Simulation summary

* TmFe2Si2 (space group I4/mmm): PBE largest local spin magnetic moment μ_spin 1.451 Bohr magnetons